First-principles data

Formula, Symmetry, System, Theory, Result
Cs2CaYbBi2, "P-4m2, no. 115", -, r2SCAN+rVV10, E_hull 1 meV atom⁻¹; cohesive energy of the solid 2.73 eV atom⁻¹; mass density 5.64 g/cm3; formation energy E_f calculated with spin–orbit coupling (SOC) -0.853 eV atom⁻¹
La2ThPuSe4, "P2/m, no. 10", -, r2SCAN+rVV10, nearest-neighbour Pu–Se distance 2.95 Å; nearest-neighbour Th–Se distance 2.97 Å; nearest-neighbour La–Se distance 3.02 Å
Ag2GaInS4, I-4, -, DFT (r2SCAN), second-order elastic constant C33 74.03 GPa; second-order elastic constant C44 21.85 GPa; Voigt-Reuss-Hill Poisson ratio ν_VRH 0.377; longitudinal sound velocity vl (polycrystalline) 4.253 km s⁻¹; vt (polycrystal) 1.890 km s⁻¹; ΘD (elastic) 223.2 K
YNiCuSn2, "I-4m2, no. 119", 119Sn Mössbauer spectroscopy, DFT (r2SCAN), Sn Mössbauer shift δ (w.r.t. CaSnO3 or SnO2) 1.68 mm/s; nuclear quadrupole splitting of Sn -0.91 mm/s; EFG tensor eigenvalue Vzz for Sn 10.7 ×10²¹ V/m²; asymmetry parameter of the electric field gradient at Sn 0.42
V8Al4C3N, "P-3m1, no. 164", -, DFT (r2SCAN), EFG tensor eigenvalue Vzz for N 0.01 ×10²¹ V/m²
ordered Cd0.25Hg0.25Zn0.5S, "I-4, no. 82", -, hybrid DFT (HSE06), mass density 5.249 g/cm3; average nearest-neighbour interatomic distance 2.404 Å; a-axis lattice constant 5.683 Å; unit-cell parameter c 11.21 Å; average S-site bond length (4 nearest neighbors) 2.453 Å
SrCa(CO3)2, Pmc21, at 300 K, DFT (r2SCAN), isochoric heat capacity Cv 2.18 MJ/(m³ K)
In2Ga3As3S3, "Pmm2, no. 25", hole carriers, HSE06 + spin-orbit coupling, Seebeck coefficient at 600 K and a carrier concentration of 1e+18 cm⁻³ 502 uV/K; Seebeck coefficient at 600 K and a carrier concentration of 1e+19 cm⁻³ 305 uV/K; Seebeck coefficient at 600 K and a carrier concentration of 1e+20 cm⁻³ 127 uV/K; Seebeck coefficient at 600 K and a carrier concentration of 1e+21 cm⁻³ 80 uV/K